Simulation summary

According to GGA-PBEsol, β-brass (ZnCu) (Pm3̄m) (biaxial ε_∥ = -1%, (111) plane) has a minimum optical phonon frequency ω_min at the Γ point (imaginary modes negative) of 205.7 cm-1. At the SevenNet-l3i5 (machine-learned potential) level, omega-phase zirconium shows a minimum optical phonon frequency ω_min at the Γ point (imaginary modes negative) of 60.52 cm-1. According to GGA-PBEsol, AlRu₂Nb₃ (P4/mmm) has a minimum optical phonon frequency ω_min at the Γ point (imaginary modes negative) of 90.63 cm-1, a phonon resistivity ρ_ph perpendicular to c at T = 300 K of 32.41 μΩ·cm, a phonon resistivity ρ_ph parallel to c at T = 300 K of 101.7 μΩ·cm, a dimensionless electron–phonon coupling λ_el-ph of 0.755 and an electron mean free path λ (300 K) of 3.893 nm. At the SevenNet-0 (machine-learned potential) level, Al₂RuTa (I4̄m2) shows a minimum optical phonon frequency ω_min at the Γ point (imaginary modes negative) of 100.0 cm-1.